{"compound": "CsCdAs", "space_group": "P4/nmm", "method": "PBEsol", "unit cell volume [Å³]": 183.6, "number of formula units Z": 2, "volume per atom [Å³]": 30.59}
{"compound": "monoclinic W3AgO8", "space_group": "C2/m, monoclinic", "method": "AM05", "volume of the unit cell [Å³]": 596.9, "number of atoms in the cell": 24, "volume per atom [Å³]": 24.87}
{"compound": "tetragonal Ge5S2Se3", "space_group": "I4/mmm, tetragonal", "method": "rev-vdW-DF2", "volume of the conventional unit cell [Å³]": 442.5, "number of atoms in the cell": 20}
{"compound": "tetragonal Ti3HfCN3", "space_group": "P4/mmm, tetragonal", "method": "mBEEF", "unit cell volume (8 atoms) [Å³]": 81.42, "volume per atom [Å³]": 10.18}
{"compound": "monoclinic BaSrBi2O2Se3", "space_group": "Cm, monoclinic", "method": "HSE06", "cell volume (18 atoms) [Å³]": 466.7, "volume per atom [Å³]": 25.93}
{"compound": "tetragonal Ca2Zr2O5Cl2", "space_group": "I4/mmm, tetragonal", "method": "r²SCAN+rVV10", "unit cell volume [Å³]": 373.1, "number of formula units Z": 2}
{"compound": "monoclinic Ba3Sr4Ag2", "space_group": "C2/m, monoclinic", "method": "r2SCAN", "unit-cell volume (18 atoms) [Å³]": 906.7}
{"compound": "orthorhombic Pt2B", "space_group": "Pnnm, orthorhombic", "method": "PET-MAD-S 1.6 (machine-learned potential)", "cell volume V [Å³]": 78.80, "number of atoms in the cell": 6}